Formula  Symmetry  Functional  Remark  Result
orthorhombic praseodymium scandate  -  B3LYP  -  volume of the unit cell 268.8 Å³; number of atoms in the cell 20
Rb4PdPtH4  #65  PBEsol  -  volume of the unit cell 451.8 Å³; number of atoms in the cell 20
Ni3SnSi2  Cmc21  r²SCAN  -  volume of the unit cell (Z = 4) 330.7 Å³
Ta2GaN  #194  r²SCAN  -  volume of the unit cell 108.9 Å³; number of formula units Z 2
La2IrSi3  #191  r²SCAN  -  volume of the unit cell (12 atoms) 260.9 Å³
Rb2CaH4  #139  PBEsol  -  volume of the unit cell (14 atoms) 287.3 Å³; volume per atom 20.52 Å³
MgNi2O3  #12  r²SCAN  -  volume of the unit cell (12 atoms) 109.1 Å³
Sr2AuP  R-3m  PBEsol  -  volume of the unit cell (hexagonal axes) 362.2 Å³; number of atoms in the cell 12
zinc-blende copper(I) chloride  #216  r²SCAN  -  volume of the unit cell 153.8 Å³; number of formula units Z 4
Mg8Ag2Sn  #44  r²SCAN  -  volume of the unit cell (Z = 2) 466.2 Å³
TeSe3O  #1  r2SCAN+rVV10  -  volume of the unit cell (10 atoms) 255.6 Å³; volume per atom 25.56 Å³
GeSc2Se2S2  Imm2  PBE  -  volume of the unit cell (Z = 2) 315.1 Å³; volume per atom 22.51 Å³
Ti2WRh  #123  r²SCAN  -  volume of the unit cell (Z = 1) 61.04 Å³
TlCoF6  #148  PBEsol  -  volume of the unit cell (hexagonal axes, 24 atoms) 325.5 Å³
B12P6As3Bi2Sb  #6  PET-OMAD-S (machine-learned potential)  -  volume of the unit cell (Z = 1) 328.6 Å³
La3MnW5ReO24  #1  r²SCAN  -  volume of the unit cell 500.5 Å³; number of atoms in the cell 34; volume per atom 14.72 Å³
HfTi5C3  #12  r²SCAN  -  volume of the unit cell 493.2 Å³; number of atoms in the cell 36
Y3Sc2InN6  #10  r²SCAN  -  volume of the unit cell 160.4 Å³; number of formula units Z 1
YCuS2  Pnma  r²SCAN  -  volume of the unit cell 331.4 Å³; number of atoms in the cell 16
ferrous sulfate  #62  r2SCAN+D3  D3 may have made this false  volume of the unit cell (24 atoms) 279.4 Å³; volume per atom 11.64 Å³
1T-nickel ditelluride  #164  BEEF-vdW  -  volume of the unit cell 72.63 Å³; number of formula units Z 1
Zr3Zn  #123  PBEsol  -  volume of the unit cell 81.00 Å³; number of atoms in the cell 4
B1 cadmium oxide  -  vdW-DF2  -  volume of the unit cell 116.4 Å³; number of atoms in the cell 8
BaSn3I8  R-3m  r2SCAN+rVV10  -  volume of the unit cell (hexagonal axes, Z = 3) 1570 Å³; volume per atom 43.62 Å³
Gd2IrO6  #150  r²SCAN  -  volume of the unit cell 375.8 Å³; number of atoms in the cell 27; volume per atom 13.92 Å³
SnS2  Pbcn  PBEsol  -  volume of the unit cell (Z = 4) 265.6 Å³; volume per atom 22.13 Å³
Cd3Zn3S2Te3Se  #6  r²SCAN  -  volume of the unit cell 328.5 Å³; number of formula units Z 1
Rb2PbHfSe4  P2/m  PBEsol  -  volume of the unit cell 236.0 Å³; number of atoms in the cell 8
Cd2SPo  #122  PBEsol  -  volume of the unit cell (Z = 4) 485.3 Å³
rhodium  -  PBE  -  volume of the unit cell (4 atoms) 56.32 Å³
Zr6Ti12O  #166  r²SCAN  -  volume of the unit cell (hexagonal axes, Z = 3) 1055 Å³
Fe7SnAl4  #164  MACE-MPA-0 (machine-learned potential)  -  volume of the unit cell 154.7 Å³; number of formula units Z 1; volume per atom 12.89 Å³